DFT results

KPbCrCl₆ in #149 by r2SCAN+U+rVV10 -> electron effective mass in the ab plane 12 m0, electron mass parallel to the c-axis 7.9 m0
hexagonal boron nitride, carbon interstitial migration, q = -2 by DFT-HSE06 (remark: this method missed its lab check) -> migration energy within the (0 0 1) plane 1.02 eV
Mo2O3 in R-3c, (0001) surface by DFT-r2SCAN -> surface energy σ 3.3 J/m^2
CeRu2B2 in Fddd by DFT-r2SCAN -> shortest Ru–B distance 2.07 Å, shortest Ce–B distance 2.86 Å
ZnBeSi2N4 in I-4, N vacancy by DFT-HSE06 (remark: further charges may be stable) -> ε(+3/+1) − Ev 0.60 eV, Ec − ε(+3/+1) 4.18 eV, ε(+1/0) − Ev 3.69 eV, Ec − ε(+1/0) 1.10 eV, ε(0/-1) − Ev 4.35 eV, Ec − ε(0/-1) 0.43 eV
BaTaNbS₆ in #143, temperature: 300 K by r2SCAN+rVV10 -> median mean free path of heat-carrying phonons 9.0 nm, κ-weighted median phonon speed 1.7 km s⁻¹, median relaxation time τ of the heat carriers 5.0 ps
Ca3SSe2 in Immm by DFT-r2SCAN -> volume 25 Å³/atom
Y₂Pt₄AgAl₃ in #115 by DFT-r2SCAN -> shear modulus G 32.4 GPa, Young's modulus of elasticity 90.1 GPa, Poisson's ratio σ 0.39, ρ 10.3 g/cm3, bulk modulus of elasticity 135 GPa, Ranganathan–Ostoja-Starzewski anisotropy index 1.3
TiAlMo₅ in #42, at 6 gigapascals by r2SCAN-L -> density of states within about 0.2 eV of the Fermi energy 0.713 states/eV per atom
EuPdAu4 in R3m by DFT-r2SCAN -> volume 20 Å³/atom
AuTe₂I in #51 by HSE06+SOC -> intrinsic conductivity normalised by the relaxation time τ at 300 K 17 ×10¹⁸ per Ω m s, intrinsic conductivity normalised by the relaxation time τ at 600 K 19 ×10¹⁸ per Ω m s, intrinsic conductivity normalised by the relaxation time τ at 900 K 23 ×10¹⁸ per Ω m s
ScRuRhAl in #216 by DFT-r2SCAN -> 400–700 nm absorption cross section per volume of a sphere in water in the small-particle limit 16 μm²/μm³, 700–1350 nm absorption cross section per volume of a sphere in water in the small-particle limit 8.1 μm²/μm³
Mg₈Pd₂Sn₃ in #65 by DFT-r2SCAN -> shortest Mg–Pd distance 2.71 Å, smallest magnesium–magnesium separation d_min 2.80 Å, shortest Mg–Sn distance 2.92 Å
MnCo₂InN in #123 by DFT-r2SCAN -> shear modulus G 84.2 GPa, Young's modulus of elasticity 218 GPa, Poisson's ratio σ 0.30, ρ 8.49 g/cm3, bulk modulus of elasticity 178 GPa, Ranganathan–Ostoja-Starzewski anisotropy index 0.49
Na₂Mg₂WO₆ in #12 by DFT-r2SCAN -> cohesive energy Ec including the spin-orbit interaction 5.24 eV per atom
AgZn₂F₅ in #63 by r2SCAN shifted to the HSE06 gap -> long-wavelength refractive index 1.57, high-frequency dielectric constant 2.46, n at 589 nm 1.58, double refraction at long wavelengths 0.006, birefringence at 589 nm 0.006, νd 57
Ag₆Cu₅Al in #38, neutral copper vacancy (V(Cu)) (next to 4 Ag and 8 Cu), 36 atoms per supercell, pure elements as reference by BEEF-vdW (remark: doubtful: it includes the strain energy of another functional's geometry) -> defect formation enthalpy ΔHf 0.5 eV
C₁₈H₃₈FeN₁₄Ni in #2 by r2SCAN+rVV10 -> Vzz(Ni) 2.90 ×10²¹ V/m², asymmetry parameter of the electric field gradient at Ni 0.85, magnitude of CQ(Ni) 11.4 MHz, highest nuclear quadrupole resonance frequency of nickel 6.33 MHz, Vzz(Fe) 0.42 ×10²¹ V/m², asymmetry parameter of the electric field gradient at Fe 0.98
cubic LaZn(110) on top of monoclinic Y₂SiO₅(20-1) by r2SCAN+rVV10 with HSE06 band edges (remark: this method failed a lab check: a barrier's change between two metals on one substrate) -> n-type barrier height 1.68 eV, p-type barrier height 4.88 eV
Ti₂Co₃Ga in #164, (10-10) surface plane, 7.1 Å slab by r2SCAN+rVV10 (remark: doubtful: it includes the strain energy of another functional's geometry) -> surface energy σ 2.9 J/m^2
Pb₃Ga₄O₁₂ in #2 by DFT-r2SCAN -> ρ 8.29 g/cm3, energy relative to the most stable decomposition products 102 meV per atom, E_coh per atom 4.29 eV per atom
BaV₁₀O₁₇ in #15 by r2SCAN+U -> Ba 5p electron count per atom (filled states) 5.9, mean energy of the filled barium 5p states measured from the valence band edge -12.63 eV, V 3d electron count per atom (filled states) 3.1, mean energy of the filled vanadium 3d states measured from the valence band edge -2.76 eV, O 2p electron count per atom (filled states) 5.0, mean energy of the filled oxygen 2p states measured from the valence band edge -4.57 eV
YbPtAl in #62 by DFT-r2SCAN -> elastic stiffness constant C11 145 GPa, elastic stiffness constant C12 88.5 GPa, elastic stiffness constant C13 70.9 GPa, elastic stiffness constant C22 149 GPa, elastic stiffness constant C23 97.2 GPa, elastic stiffness constant C33 149 GPa
Cu₂SiTe₃ in #44 by DFT-r2SCAN -> r2SCAN work of adhesion Wad to α-Al₂O₃(0001) 0.17 J/m^2, γ_int with α-Al₂O₃(0001) (r2SCAN) 2.01 J/m^2, Wad/W_coh on α-Al2O3(0001) (r2SCAN) 0.29